First-principles data

Mg2TaN3 in Cmc2_1, No. 36, temperature: 300, mass of: Ta, mass: 75.0 | Boltzmann equation in r2SCAN, with Ta's mass set to 75 | orientation-averaged phonon thermal conductivity at 300 K from the Boltzmann transport equation using r²SCAN and a modified mass for one element: 42.42 W m-1 K-1 | lattice thermal conductivity along the most conductive direction at 300 K (BTE, r2SCAN, atomic mass of one element changed): 48.97 W m-1 K-1 | lowest directional κ_L at 300 K (r2SCAN, phonon BTE, mass of one element altered): 38.81 W m-1 K-1 | lattice thermal conductivity anisotropy κ_max/κ_min at 300 K with one element's mass changed (BTE, r2SCAN): 1.26 | κ_lat (avg., isotopically pure, 300 K, r2SCAN-BTE, mass of one element modified): 44.25 W m-1 K-1 | r²SCAN BTE mode-averaged phonon linewidth normalized by frequency at 300 K with mass substitution on one element: 0.54 %